compound  space group  method  density of states at the Fermi level [per eV per atom]
Zn2Cu4Mg3  C2/m  DFT (r2SCAN)  0.36
Zn9Ir2Ca3  Immm  DFT (r2SCAN)  0.43
Ba8Se3S4  C2/m  r²SCAN+rVV10  0.35
La6CoBi2  Amm2  r²SCAN+rVV10  0.62
Ba2Ag3Zn4Ga  P-4m2  DFT (r2SCAN)  0.48
PtCrTi2  P4/mmm  DFT (r2SCAN)  0.52
MnTeS  P2/m  r²SCAN+rVV10  0.30
Sr2MgIr4Ge3  P-4m2  DFT (r2SCAN)  0.35